Simulation summary

When Ga2Rh3Zn (P-3m1) is calculated with DFT (r2SCAN), the energy above hull is 0.0 meV/atom, the cohesive energy is 4.63 eV/atom, the states at Fermi level is 0.22 per eV per atom, the unenhanced Sommerfeld coefficient is 3.06 mJ/(mol K²) and the density is 10.62 g/cm³. We ran DFT (r2SCAN) on InMg2Ru (Imm2) and found that its energy above hull is 37 meV/atom, its cohesive energy is 3.15 eV/atom, its states at Fermi level is 0.22 per eV per atom, its unenhanced Sommerfeld coefficient is 2.12 mJ/(mol K²) and its density is 6.27 g/cm³. We ran DFT (r2SCAN) on AuGe3La2 (Imm2) and found that its energy above hull is 11 meV/atom, its cohesive energy is 4.70 eV/atom, its states at Fermi level is 0.55 per eV per atom, its unenhanced Sommerfeld coefficient is 7.74 mJ/(mol K²), its density is 8.02 g/cm³ and its formation energy with spin-orbit coupling is -0.892 eV/atom. When AlAu4MgMn2 (P4/mmm) is calculated with DFT (r2SCAN), the energy above hull is 23 meV/atom, the cohesive energy is 3.60 eV/atom, the states at Fermi level is 0.31 per eV per atom, the unenhanced Sommerfeld coefficient is 5.84 mJ/(mol K²), the density is 11.91 g/cm³ and the formation energy with spin-orbit coupling is -0.432 eV/atom.